PX-phase PTO, Al_Ti center, in the growth environment that most promotes this defect by r2SCAN with HSE06 band edges (remark: further charges may be stable) -> E_f(q = -1, E_F = E_VBM) 2.01 eV
YZrInAl (P4mm) by DFT-r2SCAN -> theoretical bandgap energy 0.00 eV
Sc2FeCo5B2 (P4/mbm, No. 127) by DFT-r2SCAN -> volume scaling exponent of the magnetic moment 1.19, bulk modulus (K) 190 GPa
CsAgO (I4/mmm), (110) surface, ending in 2 Cs over AgO2, from the bulk band edges by r2SCAN+rVV10 -> VBM depth below vacuum 3.04 eV
Ti6CrMn2Ir3 (Cmmm) by DFT-r2SCAN -> average nearest-neighbor distance around Ir (CN = 8) 2.641 Å
Li5TaO5 (C2/c, No. 15) by DFT-r2SCAN -> formation energy relative to the convex hull 42 meV/atom, cohesive energy (E_coh) 5.22 eV per atom, ρ_calc 4.34 g/cm3, formation energy with SOC -2.487 eV per atom
CdBeTe2 (P-4m2) by r2SCAN+rVV10 shifted to the HSE06 gap -> theoretical absorption edge offset above E_g 0.20 eV, direct absorption onset at α = 10 μm⁻¹ 3.29 eV, α at 589 nm (direct transitions only) 0.00 per μm, theoretical maximum power conversion efficiency of a 0.5 μm thick solar cell from direct absorption 10.1 %
NdCuW2O8 (P-1, No. 2) by DFT-r2SCAN -> minimum W–O interatomic distance 1.77 Å, minimum Cu–O interatomic distance 1.83 Å, minimum Nd–O interatomic distance 2.38 Å
CuAu-I ordered InGaAs2 (P-4m2), (001) surface, ending in half a plane of Ga over As, from the bulk band edges by r2SCAN+rVV10 -> surface electron affinity χ 4.53 eV
BAs(110) on orthorhombic BaTiO3(010), coincidence cell 2 by r2SCAN+rVV10 -> interface separation energy 1.31 J m-2, shortest film–substrate distance 1.41 Å, interface dipole potential 1.39 eV
C14H12N2O4S (P21, No. 4) by r2SCAN+rVV10 -> n-type DOS effective mass 8.4 mₑ, effective density of states in the conduction band at 300 K 6.1e+20 per cm³, energy difference between the first and second conduction bands 0.10 eV, effective mass of holes 10 mₑ, effective hole mass for density of states calculations 7.8 mₑ, effective density of states at the valence band edge at 300 K 5.5e+20 per cm³
TaW3 (Immm, No. 71) by DFT-r2SCAN -> average interband ε₂ between 800 and 2500 nm 33
Ba2LaBiO6 (C2/m, No. 12), Bi_La center, in the growth environment that most promotes this defect by r2SCAN with HSE06 band edges (remark: further charges may be stable) -> E_f(q = +2, E_F = E_VBM) -3.47 eV, E_f(q = +1, E_F = E_VBM) -1.59 eV
ErNiAl4 (Cmcm) by DFT-r2SCAN -> T_c (μ* = 0.10, no 4f moments) 0.30 K, T_c (μ* = 0.16, no 4f moments) 0.00 K
BaSbO2Cl (Cmcm), Eu on Sb's site, in the growth that favours it most by r2SCAN with HSE06 band edges (remark: further charges may be stable) -> E_f(q = 0, E_F = E_VBM) 1.07 eV, E_f(q = -1, E_F = E_VBM) 3.41 eV, E_f(q = -2, E_F = E_VBM) 7.48 eV
Cu2CoSiO5 (C2/m), (11-1) surface, ending in half a plane of Cu over Cu and O by r2SCAN+U -> position of filled surface states above the valence band edge 0.21 eV, empty surface state depth below E_C 0.56 eV, isotropic part of the surface stress tensor (positive for tension) 0.0 N/m